First-principles data

* triclinic NiCuF6 (P-1): DFT-HSE06 net magnetic moment 0.12 μB/atom
* trigonal Ti6C (P-3m1): DFT-r2SCAN net magnetic moment 0.00 μB/atom
* BeGaReO6 (P21212): r²SCAN+rVV10 net magnetic moment 0.00 μB/atom
* orthorhombic HfLaNS2 (Pnma): DFT-r2SCAN net magnetic moment 0.00 μB/atom
* Fe3Mo2S3 (Imm2): DFT-r2SCAN (remark: the magnetic order is undecided) net magnetic moment 0.05 μB/atom
* tetragonal NiFe2Ru (P4/mmm), (110) surface plane, 6.3 Å thick film: DFT-PBE net magnetic moment 1.84 μB/atom
* cubic InAuLi2 (F-43m): DFT-r2SCAN net magnetic moment 0.00 μB/atom
* trigonal Mg2BaSb2 (P-3m1): HSEsol net magnetic moment 0.00 μB/atom
* Ca3PbH4 (P4/mmm): DFT-r2SCAN net magnetic moment 0.00 μB/atom
* tetragonal V2YRbO6 (P4/mmm): r²SCAN+U net magnetic moment 0.00 μB/atom
* LiGa2Al2 (Cmmm): DFT-r2SCAN net magnetic moment 0.00 μB/atom
* hexagonal BiBaK (P-62m): r²SCAN+rVV10 net magnetic moment 0.00 μB/atom